Calculated properties

Q: What does MACE-MPA-0 (machine-learned potential) give for HfTa3Nb2C6 (P3m1)?
A: The cell volume V is 137.3 Å³, the number of formula units Z is 1 and the volume per atom is 11.44 Å³.

Task: estimate the DFT (PBEsol) result for NiPtZr₂Si₄ (Pm).
Answer: cell volume V 124.1 Å³ and number of formula units Z 1

Q: What does DFT (PBE) give for Al2B2P3N (P3m1)?
A: The cell volume V is 109.6 Å³ and the number of atoms in the cell is 8.

Task: estimate the DFT (PBEsol) result for Al₅BNP₃As₂ (Pm).
Answer: cell volume V 211.2 Å³, number of formula units Z 1 and volume per atom 17.60 Å³

Q: What does PET-MAD-S 1.6 (machine-learned potential) give for Sn₅PbSe₅S (Cm)?
A: The cell volume V is 670.5 Å³ and the number of formula units Z is 2.

Q: What does r2SCAN+rVV10 give for SnCuCo₂ (Fm3̄m)?
A: The cell volume V (16 atoms) is 201.2 Å³ and the volume per atom is 12.57 Å³.

Task: estimate the r2SCAN+rVV10 result for Pu₃BiTl₃Se₈ (R3̄m).
Answer: cell volume V (hexagonal axes, Z = 3) 1397 Å³

Task: estimate the DFT (PBEsol) result for B2 CoAl (Pm3̄m).
Answer: cell volume V (Z = 1) 22.49 Å³

Q: What does DFT (r2SCAN) give for NiCa₄S₆ (R3̄c)?
A: The cell volume V (hexagonal axes) is 1388 Å³ and the number of formula units Z is 6.

Task: estimate the PET-MAD-S 1.6 (machine-learned potential) result for VCu₃S₂Te₂ (Cmm2).
Answer: cell volume V (16 atoms) 360.4 Å³

Task: estimate the DFT (PBEsol) result for AlInGa₂O₆ (Cm).
Answer: cell volume V (20 atoms) 224.3 Å³

Q: What does MACE-MPA-0 (machine-learned potential) give for VNbCN (R3m)?
A: The cell volume V (hexagonal axes) is 121.1 Å³, the number of formula units Z is 3 and the volume per atom is 10.09 Å³.

Task: estimate the DFT (PBE) result for TiZrPb₂O₆ (P4/mmm).
Answer: cell volume V 137.5 Å³, number of atoms in the cell 10 and volume per atom 13.75 Å³

Q: What does DFT (r2SCAN) give for NaMgAs (F-43m)?
A: The cell volume V (12 atoms) is 274.0 Å³ and the volume per atom is 22.83 Å³.

Q: What does DFT (PBEsol) give for MnPt₂CoFe₆ (P4mm)?
A: The cell volume V (10 atoms) is 118.5 Å³ and the volume per atom is 11.85 Å³.

Q: What does DFT (PBEsol) give for PdFeAs₃Se (P2₁)?
A: The cell volume V (12 atoms) is 198.8 Å³ and the volume per atom is 16.57 Å³.